First-principles data

[r²SCAN+rVV10, for the best-conducting or the mean polarisation] ThOBr [P4/nmm, #129] (remark: above a zero of ε1 at 1.49 eV that is too damped to count): energy of the lowest plasmon for the best-conducting or the mean polarisation = 13.99 eV
[r²SCAN, for the best-conducting or the mean polarisation] ZnSc8Hf6N15 [C2/m, #12]: energy of the lowest plasmon for the best-conducting or the mean polarisation = 2.04 eV
[r²SCAN+rVV10, for the best-conducting or the mean polarisation] AgCuZnAlSe4 [P3m1, #156] (remark: above a zero of ε1 at 1.11 eV that is too damped to count): energy of the lowest plasmon for the best-conducting or the mean polarisation = 15.54 eV
[r²SCAN, for the best-conducting or the mean polarisation] ZrNb3O8 [P-4m2, #115]: energy of the lowest plasmon for the best-conducting or the mean polarisation = 2.37 eV
[r²SCAN, for the best-conducting or the mean polarisation] Na7Ca2Pd [Cmcm, #63]: energy of the lowest plasmon for the best-conducting or the mean polarisation = 6.68 eV
[r²SCAN, for the best-conducting or the mean polarisation] AlHf7N8 [P3m1, #156]: energy of the lowest plasmon for the best-conducting or the mean polarisation = 3.29 eV
[r²SCAN, for the best-conducting or the mean polarisation] Cu24MgAl7S32 [Cmm2, #35]: energy of the lowest plasmon for the best-conducting or the mean polarisation = 2.04 eV
[PBEsol, for the best-conducting or the mean polarisation] Cs2Rb4O [I4_1/acd, #142], wavelength: 633, thickness: 10: energy of the lowest plasmon for the best-conducting or the mean polarisation = 2.53 eV